[r2SCAN+rVV10] amorphous Zn69W19Sn12 oxide (remark: a learned potential made the glass): average Born dynamical charge of oxygen = -2.02 e, average Born dynamical charge of tin = 4.01 e, average Born dynamical charge of tungsten = 5.30 e, average Born dynamical charge of zinc = 2.24 e